Computed values

Formula; Functional; Remark; Refractive index n at λ = 633 nm
a-Si64H25C11 (density 2.160 g/cm³); r2SCAN with HSE06's shift; "a learned potential made the glass; this method failed a lab check: refractive index"; 3.636
a-Si65N35 (density 2.403 g/cm³); r2SCAN with HSE06's shift; "a learned potential made the glass; this method failed a lab check: refractive index"; 3.072
a-B45N40H15 (density 2.411 g/cm³); r2SCAN with HSE06's shift; "a learned potential made the glass; this method failed a lab check: refractive index"; 2.218
a-Si69H21C10 (density 2.066 g/cm³); r2SCAN with HSE06's shift; "a learned potential made the glass; this method failed a lab check: refractive index"; 3.725